r2SCAN with HSE06 band edges gives Ce_{Ga} in gallium fluoride GaF3 in R-3c, #167 a (0/+) thermodynamic transition level above the valence band edge of 4.84 eV and a (0/+) thermodynamic transition level below the conduction band edge of 2.91 eV.
HSE predicts that the Y_{Al}–O_{N} pair in aluminum nitride AlN has a (-/+) thermodynamic transition level above the valence band edge of 5.01 eV and a (-/+) thermodynamic transition level below the conduction band edge of 0.59 eV.
HSE gives Cr_{Zr} in ordered Hf0.5Zr0.5O2 in Cmmm, #65 a (+/2+) thermodynamic transition level above the valence band edge of 0.18 eV, a (+/2+) thermodynamic transition level below the conduction band edge of 5.13 eV, a (0/+) thermodynamic transition level above the valence band edge of 0.66 eV, a (0/+) thermodynamic transition level below the conduction band edge of 4.65 eV, a (-/0) thermodynamic transition level above the valence band edge of 1.20 eV and a (-/0) thermodynamic transition level below the conduction band edge of 4.11 eV.
HSE gives Ti_{i} in indium titanium oxide In2TiO5 in Pnma, #62 (remark: further charges may be stable) a (3+/4+) thermodynamic transition level above the valence band edge of 3.17 eV, a (3+/4+) thermodynamic transition level below the conduction band edge of 0.52 eV, a (0/+) thermodynamic transition level above the valence band edge of 3.69 eV and a (0/+) thermodynamic transition level below the conduction band edge of 0.00 eV.